Computed values

1. monoclinic SiS2 in P21/c: PET-OMAD-S+D3(BJ) (machine-learned potential) unit-cell volume (Z = 4) 250.4 Å³
2. rhombohedral Sr3ZnTcO6 in R-3c: r2SCAN meta-GGA unit cell volume (hexagonal axes) 906.2 Å³, number of formula units Z 6, volume per atom 13.73 Å³
3. rhombohedral MgHgZn2Te4 in R3m: HSE06 hybrid DFT unit-cell volume (hexagonal axes) 761.5 Å³, number of formula units Z 3
4. cubic KNa2Sb in Fm-3m: AM05 conventional cell volume (Z = 4) 465.2 Å³
5. hexagonal BaFe4O7 in P63/m: r2SCAN+U unit cell volume (24 atoms) 319.4 Å³
6. tetragonal Ba2InNbO6 in P4/mmm: DFT (PBE) volume of the unit cell 148.2 Å³, number of formula units Z 1, volume per atom 14.82 Å³
7. defect chalcopyrite ZnGa2Se4 in I-4: HSE06 hybrid DFT unit cell volume (Z = 2) 343.0 Å³, volume per atom 24.50 Å³
8. YCo3O6 in C2/m: r2SCAN meta-GGA unit cell volume 214.6 Å³, number of formula units Z 2
9. tetragonal Co2BeSi in P4/mmm: r2SCAN meta-GGA unit-cell volume (Z = 1) 37.76 Å³
10. Zn2Al in Fm-3m: r2SCAN meta-GGA volume of the unit cell (Z = 4) 211.8 Å³
11. MgZr3Ti2 in P4/mmm: SevenNet-l3i5 (machine-learned potential) cell volume (6 atoms) 128.1 Å³
12. NdPtAl in Pnma: r2SCAN meta-GGA cell volume V 251.0 Å³, number of formula units Z 4